Calculations on Cd4Se3Te [R3m] with HSE yield a unit cell volume (hexagonal axes) of 732.1 Å³ and a number of formula units Z of 3.

With MACE-MPA-0+D3(BJ) (machine-learned potential), we obtain for Al2S3 (aluminum sulfide) [Cc] a unit cell volume of 423.7 Å³ and a number of atoms in the cell of 20.

With DFT-LDA, we obtain for YNiAl4 [Cmcm] a unit cell volume (24 atoms) of 393.6 Å³.

With GGA-PBE, we obtain for gaspéite (nickel carbonate) a unit cell volume (hexagonal axes, 30 atoms) of 276.5 Å³.

With MACE-MPA-0 (machine-learned potential), we obtain for CoNi2Cu2 [R3m] a unit cell volume (hexagonal axes) of 169.4 Å³, a number of formula units Z of 3 and a volume per atom of 11.29 Å³.

Calculations on Cu3Si (tricopper silicide) [Pm-3m] with r²SCAN yield a unit cell volume (4 atoms) of 46.56 Å³.

Calculations on Zr4In2CO [P-3m1] with PET-OMat-S (machine-learned potential) yield a unit cell volume (Z = 1) of 145.0 Å³.

Calculations on ScNbAl4 [F-43m] with r²SCAN yield a unit cell volume of 401.0 Å³ and a number of atoms in the cell of 24.

Calculations on Ca6La3AlGa2N3 [C2/m] with GGA-PBEsol yield a unit cell volume of 697.0 Å³ and a number of atoms in the cell of 30.

With GGA-PBEsol, we obtain for C40 niobium disilicide [P6222] a unit cell volume (9 atoms) of 129.4 Å³.

Calculations on Sc3AlN4 [Pm-3m] with DFT-LDA yield a unit cell volume of 82.15 Å³ and a number of formula units Z of 1.

With DFT-LDA, we obtain for Rb2B2SeS5 [P21] a unit cell volume (20 atoms) of 443.1 Å³.

Calculations on MgZrCoIn [P4222] with PET-OMat-S (machine-learned potential) yield a unit cell volume (16 atoms) of 294.5 Å³ and a volume per atom of 18.41 Å³.

With GFN1-xTB (tight binding), we obtain for Si3Ge5 [P-43m] a unit cell volume of 187.4 Å³, a number of formula units Z of 1 and a volume per atom of 23.42 Å³.

Calculations on Cs3RbAu2P2 [Pm] with SevenNet-l3i5 (machine-learned potential) yield a unit cell volume of 288.8 Å³ and a number of formula units Z of 1.

Calculations on W2Mo2SeTe7 [P3m1] with rev-vdW-DF2 yield a unit cell volume (12 atoms) of 297.0 Å³.

Calculations on ZrPtSi [Pnma] with PET-OMat-S (machine-learned potential) yield a unit cell volume (Z = 4) of 198.4 Å³.

Calculations on Ba6Al4(B6O13)(B6O14)(BO3)2 [P-1] with GGA-PBEsol yield a unit cell volume (114 atoms) of 1418 Å³.

With GGA-PBEsol, we obtain for PbZrO3 (lead zirconate) [P4mm] a unit cell volume (5 atoms) of 71.65 Å³ and a volume per atom of 14.33 Å³.

Calculations on Zr3Sn [Cmcm] with r²SCAN yield a unit cell volume (Z = 4) of 357.6 Å³.

With GGA-PBE, we obtain for Sc2InGaO6 [R3] a unit cell volume (hexagonal axes) of 354.5 Å³ and a number of atoms in the cell of 30.

With PET-OMat-S (machine-learned potential), we obtain for V9Mo2 [C2/m] a unit cell volume of 304.4 Å³ and a number of atoms in the cell of 22.

Calculations on BaCaO2 [P63/mmc] with MACE-MPA-0+D3(BJ) (machine-learned potential) yield a unit cell volume of 137.3 Å³, a number of formula units Z of 2 and a volume per atom of 17.17 Å³.

Calculations on LuTaO4 (lutetium tantalate) [P-4m2] with GGA-PBE yield a unit cell volume of 69.00 Å³ and a number of formula units Z of 1.

With r²SCAN, we obtain for Ta2CoB3 [P6/mmm] a unit cell volume of 122.4 Å³ and a number of atoms in the cell of 12.

Calculations on Cd2P3I [C2/c] with GGA-PBEsol yield a unit cell volume (24 atoms) of 560.8 Å³ and a volume per atom of 23.37 Å³.

With BLYP, we obtain for ScTaO4 [C2/m] a unit cell volume of 343.7 Å³ and a number of atoms in the cell of 24.

With r²SCAN, we obtain for SbCrO3 [R3c] a unit cell volume (hexagonal axes) of 372.2 Å³ and a number of formula units Z of 6.

Calculations on FeIrSi2 [P4/mmm] with r²SCAN yield a unit cell volume of 47.33 Å³ and a number of formula units Z of 1.

With GGA-PBEsol, we obtain for AmAs [R-3m] (remark: not the ground state) a unit cell volume (hexagonal axes, Z = 3) of 147.4 Å³ and a volume per atom of 24.57 Å³.

With r2SCAN+D3(BJ), we obtain for VSnPtSe6 [Cm] a unit cell volume (18 atoms) of 404.0 Å³.

Calculations on Sr2(SeO3)(SeO4) [P21] with r²SCAN yield a unit cell volume of 337.5 Å³ and a number of formula units Z of 2.